Computed values

When RhMnAs [Pnma] is calculated with r²SCAN with spin–orbit coupling, the orbital moments (spins along a, Rh) is 0.013 μB and the orbital moments (spins along b, Rh) is 0.009 μB.

We ran DFT (r2SCAN) on a random alloy of HfN0.5C0.5 [Fm-3m] and found that its formation energy is -1.56 eV per atom.

We ran DFT (r2SCAN) on recoil-free γ-ray resonance absorption by tin-119 in Sn2Au3Ag3 [C2/m] and found that its isomer shift against CaSnO3 or SnO2 (Sn) is 2.44 mm/s, its quadrupole splitting (Sn) is 0.87 mm/s, its field gradient Vzz (Sn) is -10.5 ×10²¹ V/m² and its field gradient's asymmetry (Sn) is 0.04.

We ran r²SCAN with HSE06 band edges on O vacancy in Hg2(AsO4)F [C2/c] (site 8f at 0.14 0.3 0.36, in equilibrium with the phases into which the crystal would decompose) (remark: further charges may be stable) and found that its formation energy with Fermi level at valence band top (charge +2) is -1.49 eV and its formation energy with Fermi level at valence band top (charge 0) is 1.21 eV.

When the (10-11) surface of MgB [R-3m] (ending in Mg over B) is calculated with DFT (r2SCAN), the surface energy is 1.57 J/m².

We ran WC on Ge3P4 [Fd-3m] and found that its density of states within about 0.4 eV of the Fermi level is 0.499 states/eV per atom.

We ran PET-OMat-S+D3(BJ) (machine-learned potential) on PtSn3S4Se2Te2 [P1] and found that its formation energy is -0.38 eV per atom.

When PaMn4Li3O12 [Im-3] is calculated with r²SCAN+U, the sizes of spin moments (with spin-orbit coupling, Mn) is 2.60 μB and the net spin moment (with spin-orbit coupling) is 11.99 μB per formula unit.

We ran rVV10 on PtNa2I6 [R-3] and found that its lowest optical phonon at the zone centre (negative if imaginary) is 35.99 cm⁻¹.

When Ga2AuPt9 [P4/mmm] is calculated with DFT (r2SCAN), the calculated band gap is 0.00 eV.

When a Nb atom occupying a Ti lattice site in double perovskite lanthanum zinc titanate is calculated with r²SCAN with HSE06 band edges (remark: further charges may be stable), the emission width at 300 K (hole capture at charge 0) is 0.64 eV.

When PtBa2Si [R3m] is calculated with r²SCAN+rVV10, the resistivity times mean free path along worst axis is 63.5 ×10⁻¹⁶ Ω m².